{"compound": "ZnSbI", "space_group": "Cmcm", "method": "DFT (LDA)", "unit cell volume [Å³]": 379.0, "number of atoms in the cell": 12}
{"compound": "Co1 Ni1 Sb2 Ti2", "space_group": "P-4m2", "method": "DFT-r2SCAN", "unit cell volume (6 atoms) [Å³]": 101.8}
{"compound": "PdTa2S4Se2", "space_group": "C2/m", "method": "rev-vdW-DF2", "unit cell volume [Å³]": 364.4, "number of atoms in the cell": 18}
{"compound": "Na1 Te1 Tl1", "space_group": "Pnma", "method": "r2SCAN+rVV10", "unit cell volume (12 atoms) [Å³]": 374.9}
{"compound": "As1 Te3 Y4", "space_group": "Pm-3m", "method": "r2SCAN+rVV10", "unit cell volume [Å³]": 222.6, "number of atoms in the cell": 8}
{"compound": "Ag1 Au1 Ca1 Ge2", "space_group": "F222", "method": "DFT-r2SCAN", "unit cell volume [Å³]": 406.3, "number of atoms in the cell": 20}
{"compound": "Hf3 N4 Sc1", "space_group": "Pm-3m", "method": "DFT-r2SCAN", "unit cell volume (Z = 1) [Å³]": 91.92}
{"compound": "Cs1 Lu1 S5 U1", "space_group": "Cmcm", "method": "r2SCAN+rVV10", "unit cell volume (32 atoms) [Å³]": 854.1}